Simulation summary

Formula & Space group & System & Theory & Remark & Result \\
\hline
Rb$_2$NbSCl$_5$ & I4mm, no. 107 & - & r2SCAN+rVV10 shifted to the HSE06 gap & - & long-wavelength refractive index 1.98; high-frequency dielectric constant 3.90; optical constant n at 589 nm 2.07; birefringence in the long-wavelength limit 0.191; birefringence at 589 nm 0.252; Abbe number V$_d$ 12 \\
cesium calcium fluoride (Cs$_3$Ca$_2$F$_7$) & I4/mmm, no. 139 & - & r2SCAN shifted to the HSE06 gap & - & direct absorption onset at α = 1 μm⁻¹ 8.55 eV; calculated onset energy in excess of the band gap E$_g$ 0.20 eV; direct absorption onset at α = 10 μm⁻¹ 9.53 eV; α$_{dir}$(589 nm) 0.00 per μm; limiting efficiency of a 0.5-micrometre-thick solar cell based on the direct absorption spectrum 0.0 % \\
Ge2TeSe & R3m & interstitial Se & r2SCAN+rVV10 with HSE06 band edges & further charges may be stable & acceptor ionization energy (0/-1) 0.01 eV; (0/-1) CTL below the CBM 0.44 eV; (-1/-2) CTL above the VBM 0.04 eV; (-1/-2) CTL below the CBM 0.41 eV \\
praseodymium nickel phosphide (Pr$_2$Ni$_{12}$P$_7$) & P$\bar{6}$, no. 174 & - & r2SCAN & - & average Bader volume of Pr 17.3 Å^3; average Bader volume of Ni 10.7 Å^3; average Bader volume of P 14.7 Å^3 \\